r2SCANh gives lithium rhenium nitride (Li5ReN4) (Pmmn, orthorhombic) a cell volume V of 213.4 Å³ and a number of formula units Z of 2.
PET-MAD-S 1.6 (machine-learned potential) predicts that intermetallic HfZrZnIn (I4/mmm, tetragonal) has a cell volume V of 316.3 Å³, a number of formula units Z of 4 and a volume per atom of 19.77 Å³.
DFT-r2SCAN predicts that barium gold zinc silicide (BaAuZn2Si) (I4mm, tetragonal) has a cell volume V of 213.8 Å³ and a number of atoms in the cell of 10.
DFT-r2SCAN predicts that SrPtP6 (C2/m) has a cell volume V (Z = 2) of 348.3 Å³.
DFT-r2SCAN gives BaYZrPdAu (Cmcm, orthorhombic) a cell volume V (40 atoms) of 1253 Å³ and a volume per atom of 31.33 Å³.
PET-OMat-S (machine-learned potential) predicts that molybdenum cobalt platinum silicide (Mo3CoPt2Si3) (P3m1, trigonal) has a cell volume V (Z = 1) of 145.7 Å³.
MACE-MPA-0 (machine-learned potential) gives ZnCdSi2P3As (P1, triclinic) a cell volume V (8 atoms) of 171.0 Å³.
DFT-PBEsol gives rubidium oxide (RbO) (Immm, orthorhombic) a cell volume V of 173.5 Å³ and a number of atoms in the cell of 8.
DFT-r2SCAN gives CsKO2 (Pmn21) a cell volume V of 191.9 Å³, a number of formula units Z of 2 and a volume per atom of 23.99 Å³.
DFT-r2SCAN predicts that Ca3RuS6 (R-3c) has a cell volume V (hexagonal axes, 60 atoms) of 1325 Å³.
DFT-PBEsol gives Cd3S2Se (P6_3mc, hexagonal) a cell volume V (Z = 2) of 311.2 Å³.
r2SCAN+rVV10 gives Cu3AsS4 (I-42m) a cell volume V of 286.1 Å³, a number of formula units Z of 2 and a volume per atom of 17.88 Å³.